Task: estimate the HSE result for C on Al's site next to Ca on Al's site in α-Al2O3 (R-3c) (remark: C_Al–Ca_Al(-6) can rearrange into a lower defect; C_Al–Ca_Al(-6) has rearranged away from the named sites; the host may rearrange around C_Al–Ca_Al(-6); C_Al–Ca_Al(-6) may not be converged; the host may rearrange around C_Al(-3)).
Answer: pair binding energy (isolated defects minus complex) for Fermi level at the conduction band minimum 0.73 eV

Task: estimate the HSE result for AlFeMgO4 (P4_122).
Answer: magnitude of the largest Fe magnetic moment within atomic spheres 4.04 μB and magnitude of the largest O magnetic moment within atomic spheres 0.17 μB

Q: What does MACE-MPA-0 (machine-learned potential) give for NbNiCd (F-43m)?
A: The lowest zone-center optical phonon frequency (negative if imaginary) is 183.3 cm⁻¹.

Q: What does HSE give for M′-type O4SmTa?
A: The clamped-ion dielectric permittivity ε(∞) is 4.10, the n is 2.03, the birefringence is 0.100, the R (below E_g) is 0.115 and the clamped-ion polarisability is 9.35 Å³ per formula unit.

Q: What does HSE give for CaCoF5 (Immm)?
A: The magnetization M is 0.00 Bohr magnetons per atom.

Q: What does r²SCAN give for CoNiPd3 (P2_1/m)?
A: The density of electronic states at ε_F is 0.91 per eV per atom.

Q: What does r²SCAN give for LiMo2O8Tl3 (P6_3mc)?
A: The Pugh's ductility index (B/G) is 3.86, the longitudinal speed of sound is 2.76 km/s, the shear wave velocity is 1.21 km/s, the average sound speed v_avg is 1.37 km/s, the Debye temperature (Θ_D) is 156 K and the theoretical minimum κ_L is 0.43 W/m-K.

Task: estimate the r²SCAN result for LiAg2Cl4 (Imma).
Answer: E_form -0.99 eV/atom

Q: What does r²SCAN give for α-rhombohedral B?
A: The single-crystal elastic constant C11 is 464 GPa, the single-crystal elastic constant C12 is 111 GPa, the single-crystal elastic constant C13 is 40.3 GPa, the single-crystal elastic constant C33 is 630 GPa, the single-crystal elastic constant C44 is 222 GPa and the single-crystal elastic constant C14 is 27.6 GPa.

Task: estimate the r²SCAN result for Co2Al2Si (P-3m1) (-1% uniaxial strain along [0001]).
Answer: ⟨ε_⊥⟩ 0.198 %

Task: estimate the r²SCAN result for a ZrC/GaP(110) stack.
Answer: interface energy 0.91 J/m²

Task: estimate the r2SCAN with HSE06 band edges result for an indium-site vacancy (VIn) in Rh2O3(II)-type In2O3 (in the growth regime where the defect forms most readily) (remark: further charges may be stable).
Answer: formation energy at the VBM for charge state -3 11.31 eV

Q: What does r2SCAN+rVV10 give for CsNpTe2 (R-3m)?
A: The on-site magnetic moment m_Np is 3.86 μB and the on-site magnetic moment m_Te is -0.05 μB.

Task: estimate the HSE result for GeLi2O4Zn (Pc).
Answer: calculated direct band gap 5.10 eV, calculated energy gap including spin-orbit interaction 5.09 eV, crystal density 4.12 g/cm³ and energy relative to the most stable decomposition products -36 meV/atom

Q: What does r2SCAN with spin–orbit coupling give for electrons in GeIn2S4 (C2/m) (remark: The undoped crystal's own electrons and holes change the coefficient by 10 μV/K or more up to 10¹⁹ per cm³ at 900 K, and the second set's often at heavier doping and lower temperature too. Those values hang on the gap, and on giving electrons and holes the same relaxation time. r2SCAN usually makes a gap too narrow. HSE06 gives these bands a gap of 1.15 eV)?
A: The Seebeck coefficient S at T = 300 K and doping concentration 1e+18 cm⁻³ is -435 uV/K, the Seebeck coefficient S at T = 300 K and doping concentration 1e+19 cm⁻³ is -247 uV/K, the Seebeck coefficient S at T = 300 K and doping concentration 1e+20 cm⁻³ is -113 uV/K and the Seebeck coefficient S at T = 300 K and doping concentration 1e+21 cm⁻³ is -31 uV/K.

Q: What does GGA-PBEsol give for GeSi2 (I-4m2) ((001) in-plane biaxial strain of -2%)?
A: The calculated lowest direct band-gap energy E_dir is 0.582 eV.

Q: What does r2SCAN+rVV10 give for Cs2Lu2SSb2 (I4/mmm)?
A: The resistivity–mean free path product along the worst axis is 238 ×10⁻¹⁶ Ω m².

Q: What does r2SCAN+rVV10 give for orthorhombic TaB(111) on top of orthorhombic ScGe2(001)?
A: The separation work is 3.18 J/m², the shortest distance across the interface is 2.07 Å and the ΔΦ (TaB relative to ScGe2) is 0.27 eV.

Q: What does r²SCAN give for Ba5NO18Re3 (P6_3cm)?
A: The r2SCAN E_g w/o SOC is 2.79 eV.

Q: What does r2SCAN+rVV10 give for orthorhombic NiGe(001) on top of tetragonal Ag2ZnSnS4(001)?
A: The shortest distance across the interface is 2.56 Å and the interface dipole potential is 0.189 eV.

Task: estimate the rev-vdW-DF2 result for Br substituting for Se (site 3 of 3) in Ga4Se3S (Pmc21) (1 in 12) (remark: doubtful: it includes the strain energy of another functional's geometry).
Answer: substitution energy E_sub 0.81 eV

Task: estimate the r2SCANh result for NO3TaTi (P2_1).
Answer: calculated bandgap 3.24 eV

Task: estimate the r2SCAN with spin–orbit coupling result for CoNi5 (Cmmm).
Answer: orbital contribution to the Co magnetic moment with spins oriented along the a axis 0.085 μB and Co orbital moment for magnetization along the b axis 0.088 μB

Q: What does PBEsol+D3(BJ) give for a neutral fluorine interstitial (F_i) in CdCs2MgP2 (P-4m2) (24-atom supercell, elemental reference states) (remark: doubtful: it includes the strain energy of another functional's geometry)?
A: The defect formation enthalpy ΔH_f is -3.72 eV.

Q: What does HSE give for BeMgO4Zn2 (I-42m)?
A: The calculated direct band gap is 3.99 eV.

Q: What does r2SCAN+rVV10 give for amorphous Si54Na30B16 oxide (remark: a learned potential made the glass; this method failed its lab check; its conductivities tend to be low)?
A: The Allen–Feldman thermal conductivity κ_AF at 300 K is 0.692 W/m-K and the α(300 K) is 0.374 mm²/s.

Task: estimate the vdW-DF3-opt1 result for an arsenic atom occupying a silicon lattice site (AsSi) (next to 1 Fe, 7 Hf and 1 Si) in FeHf2Si2 (C2/m) (1-in-12 replacement) (remark: doubtful: it includes the strain energy of another functional's geometry).
Answer: substitution energy E_sub 0.03 eV

Q: What does r2SCAN+U give for Cr2Ga4O9 (P-3c1)?
A: The single-crystal elastic constant C11 is 404 GPa, the single-crystal elastic constant C12 is 176 GPa, the single-crystal elastic constant C13 is 149 GPa, the single-crystal elastic constant C33 is 364 GPa, the single-crystal elastic constant C44 is 109 GPa and the single-crystal elastic constant C14 is 12.1 GPa.

Q: What does r2SCAN shifted to the HSE06 gap give for Ge2InNbO8 (I-4m2)?
A: The refractive index perpendicular to the c axis at 589 nm is 2.06 and the real part of the refractive index for E ∥ c at 589 nm is 2.16.

Task: estimate the r2SCAN+rVV10 result for tetragonal ThOSe(001) on top of tetragonal SrZnF4(001).
Answer: separation work 0.84 J/m², shortest distance across the interface 2.68 Å and interface dipole potential 0.70 eV

Q: What does r2SCAN with HSE06 band edges give for a molybdenum atom occupying a vanadium lattice site (Mo_V) in maricite-type AgMgO4V (remark: further charges may be stable)?
A: The luminescence band width at 300 K for capture of a hole by the defect with charge 0 is 0.61 eV.

Q: What does r2SCAN+rVV10 give for C18H11BF2N2O2 (P2_1)?
A: The electric field gradient V_zz at B is -0.37 ×10²¹ V/m², the EFG asymmetry (B) is 0.98, the size of the B NMR quadrupolar coupling C_Q is 0.364 MHz and the highest ν_NQR(B) is 0.209 MHz.